Calculated properties

Formula & Space group & Theory & S$_{vib}$ at 50 K [J/(mol K)] & S$_{vib}$ at 100 K [J/(mol K)] & S$_{vib}$ at 200 K [J/(mol K)] & S$_{vib}$ at 298 K [J/(mol K)] & S$_{vib}$ at 600 K [J/(mol K)] & S$_{vib}$ at 1000 K [J/(mol K)] & experiment \\
\hline
Cs$_{2}$PdF$_{6}$ & Fm$\bar{3}$m, #225 & DFT (r2SCAN) & 55.8 & 123.3 & 225.0 & 297.9 & 441.9 & 553.5 & - \\
K$_{2}$SnO$_{2}$ & P2$_{1}$2$_{1}$2$_{1}$, #19 & DFT (r2SCAN) & 20.5 & 58.0 & 117.5 & 159.5 & 241.0 & 303.5 & - \\
NbCoGe & Pnma, #62 & DFT (r2SCAN) & 4.8 & 21.9 & 57.3 & 83.4 & 133.2 & 171.0 & - \\
YAlO$_{3}$ & R$\bar{3}$c, #167 & DFT (r2SCAN) & 5.0 & 19.0 & 53.0 & 84.5 & 157.0 & 217.0 & - \\
CaAg & Cmcm, #63 & DFT (r2SCAN) & 14.0 & 36.6 & 67.2 & 86.4 & 120.8 & 146.2 & - \\
AlBS$_{3}$ & Cmc2$_{1}$, #36 & r²SCAN+rVV10 & 3.5 & 17.5 & 56.5 & 91.5 & 167.0 & 228.0 & - \\
Sc$_{3}$Ga$_{5}$O$_{12}$ & Ia$\bar{3}$d, #230 & DFT (r2SCAN) & 14 & 74 & 224 & 358 & 654 & 894 & - \\
Ga$_{2}$Se$_{3}$ & I4$_{1}$md, #109 & r²SCAN+rVV10 & 30.0 & 73.0 & 140.0 & 185.5 & 269.5 & 333.0 & Ga2Se3 (α, F-43m): standard entropy = 180 J/(mol K) (298 K) \\
LaNiSi & I4$_{1}$md, #109 & DFT (r2SCAN) & 12.0 & 37.2 & 77.4 & 104.7 & 155.1 & 192.9 & - \\
stannite-type CuZn$_{2}$InS$_{4}$ & - & DFT (r2SCAN) & 29.6 & 84.0 & 179.2 & 248.8 & 380.8 & 481.6 & - \\
TaBO4 & I41/amd & DFT (r2SCAN) & 1.8 & 12.0 & 40.2 & 70.2 & 147.0 & 216.0 & - \\
BiRhO$_{3}$ & R3c, #161 & DFT (r2SCAN) & 10.5 & 32.0 & 75.0 & 111.5 & 188.5 & 250.0 & - \\
Sr$_{2}$ErMoO$_{6}$ & P2$_{1}$/c, #14 & r²SCAN+U & 19 & 68 & 163 & 239 & 395 & 518 & - \\
melilite-type Sr$_{2}$CoGe$_{2}$O$_{7}$ & - & r²SCAN+U & 26 & 85 & 193 & 277 & 457 & 602 & - \\
Tl$_{6}$TeO$_{6}$ & R$\bar{3}$, #148 & DFT (r2SCAN) & 124 & 238 & 393 & 500 & 711 & 874 & - \\
olivine-type LiScGeO$_{4}$ & - & DFT (r2SCAN) & 5.6 & 26.6 & 77.7 & 123.9 & 226.8 & 311.5 & - \\
LaCuO$_{3}$ & R$\bar{3}$c, #167 & DFT (r2SCAN) & 7.0 & 28.0 & 73.0 & 110.5 & 188.5 & 250.0 & - \\
AuInSe$_{2}$ & P4$_{2}$/m, #84 & r²SCAN+rVV10 & 45.6 & 88.0 & 146.0 & 183.6 & 252.0 & 302.8 & - \\
TeOF$_{2}$ & P2$_{1}$, #4 & r²SCAN+rVV10 & 12.4 & 34.0 & 72.8 & 102.8 & 164.8 & 214.0 & - \\
NaMnSi$_{2}$O$_{6}$ & C2/c, #15 & r²SCAN+U & 5 & 28 & 91 & 150 & 286 & 403 & - \\
V$_{2}$Co$_{2}$GaSb & I$\bar{4}$2d, #122 & DFT (r2SCAN) & 8.4 & 39.0 & 107.4 & 158.4 & 257.4 & 333.0 & - \\
monoclinic LiErO$_{2}$ & - & DFT (r2SCAN) & 5.2 & 19.6 & 52.4 & 80.8 & 142.0 & 190.8 & - \\
alpha-CoV$_{2}$O$_{6}$ & C2/m, #12 & r²SCAN+U & 8.1 & 36.9 & 104.4 & 162.9 & 292.5 & 400.5 & - \\
Lu(OH)$_{2}$Cl & P2$_{1}$/m, #11 & r²SCAN+rVV10 & 9.0 & 29.4 & 71.4 & 106.8 & 184.8 & 249.0 & - \\
YbGa4 & C2/m & DFT (r2SCAN) & 36.5 & 88.5 & 161.5 & 208.5 & 294.0 & 357.0 & - \\
WGe$_{2}$ & Pnma, #62 & DFT (r2SCAN) & 4.8 & 24.0 & 61.8 & 88.5 & 138.6 & 176.4 & - \\
Ba$_{3}$Rh(CN)$_{3}$ & P6$_{3}$/m, #176 & DFT (r2SCAN) & 43 & 108 & 208 & 280 & 426 & 543 & - \\
Cu$_{2}$MgSnTe$_{4}$ & P$\bar{4}$2m, #111 & r²SCAN+rVV10 & 59.2 & 140.8 & 256.8 & 331.2 & 468.0 & 569.6 & - \\
Ni$_{3}$B & Cmcm, #63 & DFT (r2SCAN) & 4.8 & 22.4 & 62.0 & 93.2 & 156.4 & 206.0 & Ni3B (orthorhombic, Pnma): standard entropy = 87.9 J/(mol K) (298 K) \\
Sr$_{2}$FeF$_{6}$ & P2$_{1}$/c, #14 & r²SCAN+U & 21.6 & 73.8 & 174.6 & 250.2 & 397.8 & 510.3 & - \\
Cr2MoO6 & P42/mnm & r²SCAN+U & 3.6 & 21.6 & 77.4 & 134.1 & 264.6 & 372.6 & - \\
Sr$_{2}$CdAs$_{2}$ & Cmc2$_{1}$, #36 & r²SCAN+rVV10 & 28.5 & 81.5 & 156.5 & 204.0 & 289.5 & 353.0 & - \\